{"formula": "intermetallic NiFe8Pt3", "sg": "P2/m, #10", "xc": "HSE06 hybrid DFT", "remark": "another spin order may be lower", "magnetic moment [μB per formula unit]": 27.32}
{"formula": "MoCrRh4", "sg": "Amm2", "xc": "r2SCAN meta-GGA", "magnetic moment per formula unit [μB]": 0.00}
{"formula": "NiRe2O8", "sg": "P213", "xc": "r2SCAN+U", "total spin moment per formula unit [μB]": 0.00}
{"formula": "barium titanium oxide Ba3Ti20O40", "sg": "C2/m, #12", "xc": "r2SCAN+U", "total spin moment per formula unit [μB]": 2.00}
{"formula": "cobalt ruthenium oxide CoRuO3", "sg": "Pmn2_1, #31", "xc": "r2SCAN+U", "remark": "the magnetic order is undecided", "net magnetic moment per formula unit [μB]": 0.00}
{"formula": "rubidium yttrium oxide RbYO2", "sg": "R-3m, #166", "xc": "r2SCAN meta-GGA", "total spin moment [μB per formula unit]": 0.00}
{"formula": "thallium lithium iron fluoride Tl2LiFeF6", "sg": "P-3m1, #164", "xc": "HSEsol", "remark": "another spin order may be lower", "magnetic moment [μB per formula unit]": 5.0}
{"formula": "zirconium nitride fluoride (ZrNF)", "sg": "P2_1/c, #14", "xc": "r2SCAN+rVV10", "total magnetic moment per formula unit [μB]": 0.00}